Simulation summary

r²SCAN run on calcium platinum silicide Ca3Pt3Si (C2/m) finished: unit cell volume (28 atoms) = 605.6 Å³, volume per atom = 21.63 Å³
PET-MAD-S 1.6 (machine-learned potential) run on tantalum vanadium silicide TaVSi (P4/nmm) finished: unit cell volume (6 atoms) = 86.85 Å³, volume per atom = 14.47 Å³
PET-MAD-S 1.6 (machine-learned potential) run on SnGeO4 (Cmmm) finished: unit cell volume = 128.2 Å³, number of formula units Z = 2
BEEF-vdW run on Hf3TiSe5Te3 (P3m1) finished: unit cell volume = 340.7 Å³, number of formula units Z = 1, volume per atom = 28.39 Å³
HSE06 run on Cu2CdGeSeSTe2 (Cm) finished: unit cell volume (16 atoms) = 402.4 Å³
WC run on Nb-Ag compound Nb5Ag3 (C2/m) finished: unit cell volume = 279.5 Å³, number of atoms in the cell = 16
r²SCAN+rVV10 run on indium telluride In2Te3 (Imm2) finished: unit cell volume (10 atoms) = 360.3 Å³
HSE06 run on Y2AsTe (R-3m) finished: unit cell volume (hexagonal axes) = 320.3 Å³, number of formula units Z = 3, volume per atom = 26.69 Å³
r²SCAN+U run on Sr5Ti5O13 (P-1) finished: unit cell volume (Z = 1) = 303.1 Å³, volume per atom = 13.18 Å³
PBEsol run on cadmium lead telluride Cd3PbTe4 (Amm2) finished: unit cell volume = 593.7 Å³, number of formula units Z = 2
r²SCAN run on copper magnesium sulfide Cu4Mg5S7 (P-3m1) finished: unit cell volume = 259.4 Å³, number of atoms in the cell = 16, volume per atom = 16.21 Å³
PBE+D3(BJ) run on SbNbS4 (P2/m) finished: unit cell volume = 128.5 Å³, number of atoms in the cell = 6
BEEF-vdW run on zircon-type TmPO4 finished: unit cell volume = 285.8 Å³, number of atoms in the cell = 24
PBEsol run on hafnium titanium copper germanide HfTiCu2Ge2 (Cmmm) finished: unit cell volume (24 atoms) = 358.8 Å³, volume per atom = 14.95 Å³
r²SCAN+D3(BJ) run on Au-Pt-Zn compound AuPt2Zn (I-4m2) finished: unit cell volume = 121.6 Å³, number of atoms in the cell = 8
vdW-DF-cx run on platinum tin bromide PtSnBr8 (P2) finished: unit cell volume = 294.7 Å³, number of formula units Z = 1